- Fe₂Ir (space group P4/mmm): r2SCAN volume of the unit cell 77.94 Å³, number of atoms in the cell 6, volume per atom 12.99 Å³
- LaIrGe (space group P6̄m2): r2SCAN volume of the unit cell 67.83 Å³, number of formula units Z 1, volume per atom 22.61 Å³
- MnPb₃O₈ (space group R3̄m): r2SCAN+rVV10 volume of the unit cell (hexagonal axes) 456.1 Å³, number of formula units Z 3
- V₂WO₇ (space group P2₁): r2SCAN+U+rVV10 volume of the unit cell (Z = 8) 848.0 Å³
- MoFeBe (space group Cmcm): r2SCAN volume of the unit cell (24 atoms) 276.0 Å³, volume per atom 11.50 Å³
- TaSnPt₂Se₈ (space group P2/m): vdW-DF-C09 volume of the unit cell (12 atoms) 274.6 Å³
- KIrS2 (space group P-3m1): MACE-MPA-0+D3(BJ) (machine-learned potential) volume of the unit cell 80.52 Å³, number of formula units Z 1
- CuZrSe₂ (space group P3̄m1): PBEsol volume of the unit cell 73.70 Å³, number of formula units Z 1, volume per atom 18.43 Å³
- Ag₂HfTeO₆ (space group Fm3̄m): HSE06 volume of the unit cell 494.2 Å³, number of formula units Z 4
- VTaP₂ (space group P3̄m1): r2SCAN volume of the unit cell (Z = 1) 58.26 Å³, volume per atom 14.56 Å³
- anatase TiO₂ (space group I4₁/amd): PBEsol volume of the unit cell 136.0 Å³, number of atoms in the cell 12
- Ca₈Ge₁₅OsO₄₀ (space group Pm): r2SCANh volume of the unit cell (Z = 1) 690.6 Å³, volume per atom 10.79 Å³
- TaNbC₂ (space group P4/mmm): PBE volume of the unit cell (4 atoms) 44.90 Å³
- Au₃Ga₂Te₄ (space group C2/c): r2SCAN+rVV10 volume of the unit cell 1044 Å³, number of atoms in the cell 36
- ZrTa₂C₃ (space group P2₁/m): PET-OMat-S (machine-learned potential) volume of the unit cell (12 atoms) 141.0 Å³
- ScTi₂Co (space group P2₁/m): r2SCAN volume of the unit cell 136.5 Å³, number of atoms in the cell 8
- Ni2Rh2O5 (space group Pba2): r2SCAN+U volume of the unit cell (Z = 4) 362.9 Å³, volume per atom 10.08 Å³
- FeCo₄Ni₇ (space group P1̄): r2SCAN volume of the unit cell (Z = 1) 128.4 Å³
- Pd5ZnBi (space group P4/mmm): PBEsol volume of the unit cell 116.8 Å³, number of formula units Z 1
- Cd₃Zn₂Te₃Se₂ (space group Cm): Stillinger-Weber (force field) volume of the unit cell 582.2 Å³, number of formula units Z 2
- Sc₄NiCd (space group F4̄3m): r2SCAN volume of the unit cell 2004 Å³, number of formula units Z 16
- Fe13Sn2Ge (space group P4/mmm): PET-OMat-S (machine-learned potential) volume of the unit cell (16 atoms) 202.7 Å³, volume per atom 12.67 Å³
- Li₃Ga₂AlS₆ (space group C2/m): PBEsol volume of the unit cell 383.1 Å³, number of atoms in the cell 24
- AlN: LDA volume of the unit cell 41.08 Å³, number of formula units Z 2, volume per atom 10.27 Å³